Computed values

WCu [Pm-3m, cubic] | PET-OMat-S (machine-learned potential) | conventional cell volume (Z = 1) 27.90 Å³
AgH3NBr [P21/m, monoclinic] | TM | conventional cell volume (Z = 2) 157.6 Å³
Ga3AsSbP [Cm, monoclinic] | GGA-PBEsol | conventional cell volume (24 atoms) 564.5 Å³
MgPtSn2 [P3m1, trigonal] | r²SCAN | conventional cell volume 1942 Å³ | number of formula units Z 20
Cs2UBr6Cl [R-3, rhombohedral] | r2SCAN+U | conventional cell volume (hexagonal axes, 30 atoms) 1213 Å³ | volume per atom 40.44 Å³
KNi4O8 [P2/m, monoclinic] | r2SCAN+U | conventional cell volume (Z = 2) 353.6 Å³
CoP2 [P21/c, monoclinic] | r2SCAN+rVV10 | conventional cell volume (Z = 4) 154.2 Å³
TiPdRhGa [I-4m2, tetragonal] | r²SCAN | conventional cell volume 115.0 Å³ | number of formula units Z 2 | volume per atom 14.37 Å³
LaNi2GeSb [P4/nmm, tetragonal] | GGA-PBEsol | conventional cell volume (Z = 2) 180.6 Å³
Y2Ag2SeSTe2 [Cm, monoclinic] | HSE | conventional cell volume 424.1 Å³ | number of formula units Z 2
Li2SiSe3 [Cmc21, orthorhombic] | r²SCAN | conventional cell volume (24 atoms) 553.2 Å³
alpha-MnMoO4 [C2/m, monoclinic] | GGA-PBE | conventional cell volume (48 atoms) 693.6 Å³
BaMgIn3 [I-4m2, tetragonal] | r²SCAN | conventional cell volume (10 atoms) 294.5 Å³ | volume per atom 29.45 Å³
quaternary Heusler CrFeCoGa [F-43m, cubic] | DFT-LDA | conventional cell volume (16 atoms) 173.0 Å³ | volume per atom 10.81 Å³
Sc2RuZn2 [I4/mmm] | PET-OMat-S (machine-learned potential) | conventional cell volume 172.4 Å³ | number of formula units Z 2
Bi2CuAlS5 [Pmm2] | r2SCAN+rVV10 | conventional cell volume (Z = 1) 195.8 Å³ | volume per atom 21.76 Å³
Rb2HgNp3O12 [C2/m, monoclinic] | r²SCAN | conventional cell volume (36 atoms) 645.8 Å³
ScAu2Al [Cmcm, orthorhombic] | r²SCAN | conventional cell volume (16 atoms) 290.7 Å³
BaCa2Sn [Cmcm, orthorhombic] | MACE-MPA-0 (machine-learned potential) (remark: doubtful: it relaxed to a cell whose proportions differ from the given one's by over 8%) | conventional cell volume (Z = 4) 639.6 Å³
Ta3Nb9Cr4 [Pm-3m] | r²SCAN | conventional cell volume 261.0 Å³ | number of formula units Z 1 | volume per atom 16.31 Å³
Sc3Ni3Zn [Cmcm, orthorhombic] | r²SCAN | conventional cell volume (Z = 4) 446.0 Å³ | volume per atom 15.93 Å³
HfZr2SiS8 [P-4m2, tetragonal] | MACE-MPA-0 (machine-learned potential) | conventional cell volume (Z = 1) 246.6 Å³
Te2Se [C2/m] | r2SCAN+rVV10 | conventional cell volume (6 atoms) 172.3 Å³
MoPt2Ni2Si4 [P3m1, trigonal] | RPBE | conventional cell volume (9 atoms) 139.8 Å³
V3W3Mo2 [Immm, orthorhombic] | PET-OMAD-S (machine-learned potential) | conventional cell volume (Z = 2) 232.3 Å³ | volume per atom 14.52 Å³
Cu2Fe2Co2Sn3Ge [Pmm2] | GGA-PBEsol | conventional cell volume 144.1 Å³ | number of formula units Z 1
Hf3Se4Te2 [P3m1, trigonal] | DFT-LDA | conventional cell volume (Z = 1) 225.7 Å³ | volume per atom 25.08 Å³
Ni3CoO4 [Pm-3m, cubic] | r²SCAN | conventional cell volume (Z = 1) 73.68 Å³
NaAgO [I4/mmm] | r2SCAN+rVV10 | conventional cell volume 401.0 Å³ | number of formula units Z 8 | volume per atom 16.71 Å³
HfZr2N3 [P-3m1] | GGA-PBEsol | conventional cell volume 69.89 Å³ | number of formula units Z 1
Cd4SSeTe2 [P3m1] | Stillinger-Weber (force field) | conventional cell volume 239.4 Å³ | number of formula units Z 1
In2Ga5P3As4 [R3m, rhombohedral] | GGA-PBEsol | conventional cell volume (hexagonal axes) 968.2 Å³ | number of atoms in the cell 42 | volume per atom 23.05 Å³